First-principles data

Crystal & Symmetry & Functional & Result \\
\hline
MnCo$_3$Ga$_2$ & Cmmm & r²SCAN & mean Bader basin volume (Mn) 10.5 Å³; mean Bader basin volume (Co) 12.2 Å³; mean Bader basin volume (Ga) 11.8 Å³ \\
Ca$_2$NiAl$_3$ & P6$_3$/mmc & r²SCAN & mean Bader basin volume (Ca) 14.0 Å³; mean Bader basin volume (Ni) 24.4 Å³; mean Bader basin volume (Al) 21.3 Å³ \\